Simulation summary

monoclinic Al(SO4)F (No. 15) / DFT (r2SCAN) / static k value 5.5
triclinic C14H15NO (No. 2) / r2SCAN+rVV10 / V_zz(O) 14.2 ×10²¹ V/m² / quadrupole asymmetry parameter for oxygen 0.16 / O NQCC (absolute value) 8.76 MHz / highest NQR transition frequency for O 2.62 MHz / V_zz(N) -11.9 ×10²¹ V/m² / quadrupole asymmetry parameter for nitrogen 0.10
CrMn2Ga (Fm-3m), +2.4% biaxial strain in the (001) plane, other dimensions held / DFT (r2SCAN) (remark: doubtful: the run may have ended in a false, metastable or unconverged electronic or spin state) / net spin moment 2.84 μ_B/atom
monoclinic Ru2Rh3 (No. 12) / DFT (r2SCAN) / E_form 0.04 eV/atom
tetragonal AgCuGa2Se4 (No. 82), selenium-site vacancy / r2SCAN with HSE06 band edges / ε(2+/0) − E_v 0.19 eV / E_c − ε(2+/0) 1.11 eV / ε(0/-) − E_v 1.19 eV / E_c − ε(0/-) 0.11 eV
bulk 2H-tungsten disulfide (No. 194), diffusion of interstitial molybdenum, +1 charge state, unpaired electrons: 5 / hybrid DFT (HSE06) (remark: r2SCAN's barrier changed by -0.10 eV from the smaller supercell to the larger, so it may not be converged in the cell's size) / barrier to migration along the (0 0 1) plane 0.60 eV
tetragonal Nb4RhPt3 (No. 123) / DFT (r2SCAN) / modulus of rigidity 111 GPa / tensile modulus 289 GPa / Poisson ratio 0.30 / ρ_calc 13.7 g/cm3 / bulk modulus (K) 245 GPa / universal elastic anisotropy index 1.4
half-Heusler ZrCoSb / r2SCAN shifted to the HSE06 gap / direct absorption coefficient at 589 nm 0.00 per μm / theoretical maximum power conversion efficiency of a 0.5 μm thick solar cell from direct absorption 6.7 %
junction between Sr0.5Pb0.5Zr0.75Hf0.25O3 and BaTiO3 grown on BaTiO3(001) / a dielectric-dependent hybrid + spin-orbit coupling / VBM of Sr0.5Pb0.5Zr0.75Hf0.25O3 relative to BaTiO3 0.471 eV / theoretical band gap of Sr0.5Pb0.5Zr0.75Hf0.25O3 3.957 eV / theoretical band gap of BaTiO3 3.187 eV
SiO2(10-10) [P3_221] on AlN(11-20) [P6_3mc] / r2SCAN+rVV10 / shortest interfacial contact distance 1.74 angstrom
orthorhombic indium vanadate / DFT (PBEsol) / softest optical mode frequency at q = 0 (negative if unstable) 101.8 cm^-1
monoclinic Sr2Mg2Pt (No. 15) / DFT (r2SCAN) / real part of the dielectric constant at a wavelength of 633 nm -7.3 / ε_2 at 633 nm 9.9
orthorhombic CrSbTe3 (No. 62) / r2SCAN+rVV10 / modulus of rigidity 19.1 GPa / tensile modulus 48.1 GPa / Poisson ratio 0.26 / ρ_calc 6.32 g/cm3 / bulk modulus (K) 32.5 GPa / universal elastic anisotropy index 0.80
Fm-3m TaC(100) on F-43m AlP(110) / r2SCAN+rVV10 / shortest interfacial contact distance 2.30 angstrom / dipole-induced potential shift at the interface -1.32 eV
hexagonal SrRh6As4 (No. 187), bismuth-on-arsenic substitution (9-fold site), 1 in every 12 substituted / hybrid DFT (HSE06) / substitutional energy 1.88 eV
D019 Ni3In, tin-on-nickel substitution, 1 in every 18 substituted / r2SCAN+rVV10 / electronic density of states near the Fermi level (within about 0.4 eV) 0.915 states/eV per atom / highest spin moment of any atom 0.000 μ_B